Simulation summary

[r2SCAN] Al2SiO5 [Cmcm]: volume of the conventional unit cell (Z = 4) = 294.4 Å³, volume per atom = 9.200 Å³
[PBE] Y2Ga2AlInN6 [P1]: unit cell volume = 337.4 Å³, number of formula units Z = 2
[r2SCAN] C3 P1 Ti2 V2 [P6_3/mmc]: unit cell volume (16 atoms) = 169.0 Å³
[PBEsol] Fe1 W3 [Fm-3m] (remark: not the ground state): conventional cell volume (16 atoms) = 233.3 Å³
[LDA] Bi1 In2 Sb1 [P-4m2]: volume of the conventional unit cell = 140.0 Å³, number of formula units Z = 1
[EAM (force field)] Co6 Fe1 Pd2 [C2/m]: unit-cell volume (18 atoms) = 219.4 Å³
[SG4] Zr4C2NO [R-3m]: unit cell volume (hexagonal axes) = 294.9 Å³, number of formula units Z = 3, volume per atom = 12.29 Å³
[MS1] Ir3 Si1 [I4/mcm]: cell volume (16 atoms) = 214.9 Å³, volume per atom = 13.43 Å³
[r2SCAN] scandium monoselenide (ScSe) [P6_3/mmc]: unit-cell volume (4 atoms) = 82.60 Å³
[MACE-MPA-0 (machine-learned potential)] Mo1 Na4 O8 W1 [F-43m]: volume of the unit cell = 792.2 Å³, number of formula units Z = 4, volume per atom = 14.15 Å³
[PBEsol] face-centered cubic palladium: unit-cell volume = 58.35 Å³, number of atoms in the cell = 4
[HSE06] Ga1 Y1 [Cmcm]: volume of the unit cell = 192.8 Å³, number of formula units Z = 4, volume per atom = 24.10 Å³
[r2SCAN] As1 Cd1 Cs2 Cu1 K2 Sn1 [Pmma]: volume of the unit cell (Z = 2) = 590.9 Å³, volume per atom = 36.93 Å³
[r2SCAN] Ca2 La1 O6 Ta1 [Pc]: cell volume V = 272.6 Å³, number of formula units Z = 2, volume per atom = 13.63 Å³
[r2SCAN] Ag2 Al3 Cu3 [R32]: cell volume V (hexagonal axes) = 344.4 Å³, number of formula units Z = 3
[r2SCAN] cubic perovskite potassium tantalate: unit-cell volume = 63.79 Å³, number of formula units Z = 1, volume per atom = 12.76 Å³
[r2SCAN] Ca4Ag2Ga [R-3m]: conventional cell volume (hexagonal axes) = 588.0 Å³, number of formula units Z = 3
[vdW-DF2] La1 Ru1 Si3 [I4mm]: cell volume (Z = 2) = 197.7 Å³
[MACE-MPA-0 (machine-learned potential)] Be1 Mn1 N2 [P6_3/mmc]: unit cell volume (Z = 2) = 58.46 Å³
[MACE-MPA-0 (machine-learned potential)] cubic CsPbBr3 [Pm-3m]: unit cell volume = 217.4 Å³, number of formula units Z = 1
[PBEsol] Sc2SnSe4 [C2/m]: volume of the unit cell = 359.2 Å³, number of atoms in the cell = 14
[r2SCAN] N5 W3 [Pbca]: unit-cell volume = 718.1 Å³, number of atoms in the cell = 64
[r2SCAN] Ge1 Mg2 Sr1 [P4/nmm]: unit-cell volume (8 atoms) = 229.7 Å³
[r2SCAN+D3(BJ)-ATM] Mo2 Re1 Se8 W1 [Pm]: unit-cell volume = 249.6 Å³, number of formula units Z = 1, volume per atom = 20.80 Å³
[r2SCAN] K3Na3H4F2 [Cm]: volume of the unit cell = 417.3 Å³, number of formula units Z = 2
[r2SCAN] Ga1 In1 V10 [C2/m]: unit cell volume = 334.9 Å³, number of formula units Z = 2, volume per atom = 13.95 Å³
[SevenNet-0 (machine-learned potential)] Pb4 Sn3 Te7 [R3m]: cell volume (hexagonal axes, 42 atoms) = 1439 Å³, volume per atom = 34.27 Å³
[r2SCAN+rVV10] copper(III) fluoride (CuF3) [R-3c]: volume of the unit cell (hexagonal axes) = 257.0 Å³, number of formula units Z = 6
[r2SCAN] Ge1 Rh1 Sc1 [Pnma]: unit cell volume = 199.7 Å³, number of formula units Z = 4
[PBE] Se4 Te1 Zn5 [I-4m2]: volume of the unit cell = 494.7 Å³, number of formula units Z = 2
[r2SCAN+rVV10] Cu2 Sc1 Te3 [P2_1/m]: unit-cell volume (12 atoms) = 304.7 Å³, volume per atom = 25.39 Å³
[r2SCAN+D3(BJ)] chromium(II) iodide (CrI2) [P2_1]: unit cell volume = 199.9 Å³, number of formula units Z = 2, volume per atom = 33.31 Å³